According to DFT (r2SCAN), rhombohedral Sc2CO [R-3m, #166] has an electrons per atom (filled shells, Sc 3d) of 1.6, a band centre from the Fermi level (filled shells, Sc 3d) of -2.76 eV, an electrons per atom (filled shells, C 2p) of 3.5, a band centre from the Fermi level (filled shells, C 2p) of -1.56 eV, an electrons per atom (filled shells, O 2p) of 5.0 and a band centre from the Fermi level (filled shells, O 2p) of -4.98 eV.
According to hybrid DFT (HSE06), cubic Ba4CuNb3O12 [Im-3m, #229] has a calculated band gap with spin-orbit coupling of 1.19 eV.
According to DFT (r2SCAN), rhombohedral MgIn2N2 [R-3m, #166] (at 600 K) has a lattice thermal conductivity within one 100 nm grain (a) of 3.7 W/(m K), a lattice thermal conductivity within one 100 nm grain (b) of 3.7 W/(m K) and a lattice thermal conductivity within one 100 nm grain (c) of 2.4 W/(m K).
According to DFT (r2SCAN), tetragonal ZrCrIr6 [P4/mmm, #123] (on the lattice of VCrIr6) has a calculated band gap of 0.0 eV.
At the DFT (r2SCAN) level, tetragonal SrCu2Si2 [I4/mmm, #139] shows a plasma energy of 5.8 eV, a root mean square Fermi speed of 0.85 ×10⁶ m/s, a coupling weighted logarithmic mean phonon energy of 20 meV, a coupling weighted root mean square phonon energy of 26 meV, a lambda times mean square phonon energy of 210 meV² and a phonon energy below which half of lambda lies of 19 meV.
According to DFT-PBEsol, cubic Cs2KCuF6 [Fm-3m, #225] (-0.8% biaxial strain in the (111) plane) has a net magnetic moment of 0.2 μB/atom.
According to PET-OMAD-S (machine-learned potential), L12 TiPt3 [Pm-3m, #221] (-3% uniaxial strain along [110]) has an energy relative to the unstrained cell of 15.06 meV/atom and a uniaxial stress, positive in tension of -11.57 GPa.
According to DFT (r2SCAN), monoclinic Ba2Mg3Si4 [C2/m, #12] has a vibrational free energy (50 K) of 36 meV/atom, a vibrational free energy (100 K) of 33 meV/atom, a vibrational free energy (200 K) of 17 meV/atom, a vibrational free energy (298 K) of -9 meV/atom, a vibrational free energy (600 K) of -132 meV/atom and a vibrational free energy (1000 K) of -354 meV/atom.
According to DFT (r2SCAN), cubic CuBC4N4 [P-43m, #215] has a powder d of 17.2 pm/V, a largest d with pump and harmonic polarised alike of 23.4 pm/V, a refractive index of 1.767 and a Miller ratio of 1.798 pm/V.
At the DFT (r2SCAN) level, L12 NbRh3 shows an energy given off on taking up solid S of 1.02 eV per S atom and a mass that the first step takes up as S of 34.7 %.
According to DFT (r2SCAN), trigonal CaMgPt2Al2 [P-3m1, #164] has an electrons per atom (filled shells, Pt 5d) of 9.2, a band centre from the Fermi level (filled shells, Pt 5d) of -3.69 eV, an electrons per atom (filled shells, Al 3p) of 2.5 and a band centre from the Fermi level (filled shells, Al 3p) of -3.24 eV.
According to r²SCAN and r²SCAN+rVV10, tetragonal Al2SnTe [I-42d, #122] has an electronic permittivity of 11.4, an ionic permittivity of 2.02, a refractive index of 3.37, a birefringence of 0.042, a reflectance below the gap of 0.295 and an electronic polarisability of 22.2 Å³ per formula unit.
At the HSE06 + spin-orbit coupling level, CrB-type NbB [Cmcm] shows a undoped carriers of each sign (300 K) of 3.3e+21 per cm³, a undoped carriers of each sign (600 K) of 3.3e+21 per cm³ and a undoped carriers of each sign (900 K) of 3.4e+21 per cm³.
At the DFT (r2SCAN) level, tetragonal YRh2Al2 [P4/nmm, #129] shows a plasma frequency of 4.23 eV, a rms Fermi velocity of 4.97 ×10⁵ m/s, a resistivity times mean free path of 14.5 ×10⁻¹⁶ Ω m², a lowest plasma frequency of 3.59 eV, a highest plasma frequency of 4.51 eV and a resistivity times mean free path along best axis of 12.3 ×10⁻¹⁶ Ω m².
At the r²SCAN+rVV10 level, the (110) facet of orthorhombic Cu3TaTe2Se2 [Cmm2, #35] shows a surface energy of 0.6 J/m2.
According to r²SCAN shifted to the HSE06 gap, Ca3Ta4O12F2 [R-3m] has a refractive index at long wavelengths of 1.96, an electronic permittivity of 3.83, a refractive index at 589 nm of 2.00, a birefringence at long wavelengths of 0.051, a birefringence at 589 nm of 0.058 and a Abbe number of 31.